Computed values

Crystal & Space group & System & Functional & Remark & Result \\
\hline
NiPd$_{2}$Ti & P4/mmm, tetragonal & - & DFT (r2SCAN) & - & DOS at E$_{F}$ 0.26 per eV per atom \\
Hf2ON2 & I4/mmm & holes & HSE06 + spin-orbit coupling & - & thermopower at room temperature for a doping level of 1e+18 cm⁻³ 677 uV/K; thermopower at room temperature for a doping level of 1e+19 cm⁻³ 478 uV/K; thermopower at room temperature for a doping level of 1e+20 cm⁻³ 280 uV/K; thermopower at room temperature for a doping level of 1e+21 cm⁻³ 91 uV/K \\
B$_{2}$CaSe$_{6}$ & Cmce, orthorhombic & - & r²SCAN+rVV10 & - & bulk modulus K 28 GPa \\
hafnium silicate with a crystalline W$_{3}$YN$_{4}$ overlayer, interfacial oxygen 7 nm⁻² & - & - & DFT (r2SCAN) & a learned potential made the glass; this method failed its lab check & eWF 4.773 eV \\